## monoclinic FeCoPd₂Mn₂Ni₂ (P2/m)
PET-OMat-S (machine-learned potential) results
cell volume V (Z = 2): 201.9 Å³
volume per atom: 12.62 Å³

## orthorhombic Al₄NSb₃ (Amm2)
PET-OMat-S (machine-learned potential) results
volume of the unit cell: 384.2 Å³
number of atoms in the cell: 16
volume per atom: 24.01 Å³

## monoclinic Mg₅MnS₆ (C2/m)
PET-OMat-S (machine-learned potential) results
volume of the unit cell: 426.9 Å³
number of atoms in the cell: 24

## rhombohedral KBiTe₂ (R3m)
r2SCAN meta-GGA results
conventional cell volume (hexagonal axes): 450.0 Å³
number of formula units Z: 3
volume per atom: 37.50 Å³

## hcp Fe (P63/mmc)
DFT (PBE) results
cell volume: 20.36 Å³
number of atoms in the cell: 2

## monoclinic Sc₂GeO₅ (C2/c)
r2SCAN+rVV10 results
cell volume V (96 atoms): 1210 Å³

## trigonal WMoSeTe₃ (P3m1)
PBE+D3(BJ) results
unit cell volume (6 atoms): 138.1 Å³

## cubic YCd₃ (Fm-3m)
DFT (PBEsol) results
unit-cell volume: 349.9 Å³
number of atoms in the cell: 16

## monoclinic Rb₅Hf₂F₁₃ (C2/m)
r2SCAN meta-GGA results
unit cell volume (40 atoms): 753.2 Å³

## tetragonal Ga₂S₂Te (I4₁md)
DFT (PBEsol) results
conventional cell volume (Z = 4): 502.4 Å³
volume per atom: 25.12 Å³

## monoclinic Zr₂S₃Te (Pm)
optB88-vdW results
volume of the unit cell: 153.2 Å³
number of atoms in the cell: 6

## monoclinic Ni₂Ga (C2/m)
r2SCAN meta-GGA results
unit-cell volume: 136.3 Å³
number of formula units Z: 4
volume per atom: 11.36 Å³

## A15 Nb₃Os
r2SCAN meta-GGA results
unit cell volume (Z = 2): 136.3 Å³

## orthorhombic K₂VBr₃F (Immm)
r2SCAN+D3(BJ)-ATM results
remark: not the ground state
volume of the conventional unit cell (14 atoms): 366.7 Å³

## cubic FeCoRhGe (F-43m)
r2SCAN meta-GGA results
unit cell volume (16 atoms): 205.0 Å³

## cubic Ce₄As₃ (I-43d)
r2SCAN+rVV10 results
conventional cell volume: 744.8 Å³
number of formula units Z: 4

## anti-PbO-type CoSe
r2SCAN meta-GGA results
conventional cell volume (Z = 2): 77.32 Å³
volume per atom: 19.33 Å³

## Na3BiS4 (I-43m)
r2SCAN meta-GGA results
unit-cell volume (Z = 2): 374.1 Å³

## KAgGeO3 (C2/c)
SevenNet-l3i5 (machine-learned potential) results
cell volume: 404.7 Å³
number of atoms in the cell: 24

## monoclinic MnPdO₄ (P2₁/c)
r2SCAN meta-GGA results
volume of the conventional unit cell: 117.7 Å³
number of formula units Z: 2

## tetragonal TiMoN (P4/nmm)
DFT (PBEsol) results
volume of the unit cell (Z = 2): 69.47 Å³

## cubic Nb₂MoAu (Fm-3m)
MACE-MPA-0 (machine-learned potential) results
cell volume V: 278.3 Å³
number of atoms in the cell: 16

## KUTaS6 (P312)
r2SCAN+rVV10 results
volume of the unit cell (9 atoms): 245.4 Å³

## Hf8B3C5 (I4/mmm)
DFT (PBEsol) results
unit cell volume (Z = 2): 406.6 Å³
volume per atom: 12.71 Å³

## tetragonal VMo₂O₆ (P4₂/mnm)
r2SCAN meta-GGA results
volume of the conventional unit cell: 191.2 Å³
number of formula units Z: 2

## hexagonal NbMoN₂ (P6₃/mmc)
DFT (PBEsol) results
unit cell volume (Z = 2): 81.80 Å³
volume per atom: 10.22 Å³

## tetragonal KAg₂SbSe₄ (I-42m)
HSE06 hybrid DFT results
unit cell volume (Z = 2): 475.0 Å³
volume per atom: 29.69 Å³

## Mo3W3Sn2 (R-3)
HSE06 hybrid DFT results
unit cell volume (hexagonal axes): 787.9 Å³
number of formula units Z: 6
volume per atom: 16.41 Å³

## RbK3In4Pb2Sn2 (I4mm)
r2SCAN+rVV10 results
cell volume V (24 atoms): 814.0 Å³
volume per atom: 33.92 Å³

## ScS (P63/mmc)
r2SCAN meta-GGA results
unit cell volume: 72.44 Å³
number of formula units Z: 2
volume per atom: 18.11 Å³

## monoclinic RuPd₂NiSi₈ (Cm)
DFT (PBE) results
unit cell volume: 370.3 Å³
number of atoms in the cell: 24

## orthorhombic ScAlN₂ (Pmmn)
DFT-LDA results
unit-cell volume: 76.51 Å³
number of formula units Z: 2